First-principles data

At the PET-OMat-S (machine-learned potential) level, YMn2Ge2 (I4/mmm) shows a unit cell volume of 168.2 Å³ and a number of formula units Z of 2.

According to DFT-r2SCAN, Ti₂Mn (Cmcm, #63) has a unit-cell volume (12 atoms) of 174.6 Å³.

According to HISS, FeCo₃Ga₄ (P4/mmm, #123) (remark: doubtful) has a volume of the unit cell (Z = 1) of 106.7 Å³ and a volume per atom of 13.34 Å³.

At the DFT-PBEsol level, Cd₃PSb (Cmme, #67) shows a conventional cell volume (20 atoms) of 515.8 Å³ and a volume per atom of 25.79 Å³.

According to DFT-r2SCAN, Ba₃FeN₃ (P6₃/m, #176) has a unit cell volume (Z = 2) of 316.0 Å³ and a volume per atom of 22.57 Å³.

According to r2SCAN+rVV10, Fr₂TbAgBr₆ (Fm-3m, #225) has a volume of the conventional unit cell of 1408 Å³ and a number of formula units Z of 4.

According to OFR2, Sc5Ag4Cd (P4/mmm) has a volume of the unit cell of 198.7 Å³ and a number of atoms in the cell of 10.

According to DFT-r2SCAN, LaTh₃Co₂C₄H₂ (C2, #5) has a unit cell volume of 360.5 Å³ and a number of atoms in the cell of 24.

At the r2SCAN0 level, double perovskite strontium yttrium niobate shows a cell volume (20 atoms) of 277.6 Å³.

According to DFT-HSE06, ZrAu₃ (I4/mmm, #139) has a unit-cell volume (Z = 2) of 146.2 Å³.

According to DFT (LDA), CaF2-type cobalt disilicide has a unit cell volume of 147.7 Å³, a number of formula units Z of 4 and a volume per atom of 12.31 Å³.

According to r2SCAN+rVV10, FrK₂Cu₃As₂ (R-3m, #166) has a unit cell volume (hexagonal axes) of 618.5 Å³, a number of atoms in the cell of 24 and a volume per atom of 25.77 Å³.